Computed values

non-crystalline Zr2Al2O7, Ce at the Zr position
functional: HSE06 hybrid DFT
remark: this method failed its lab check; a learned potential made the glass
standard deviation over sites of the transition level above valence band (0/-1): 0.29 eV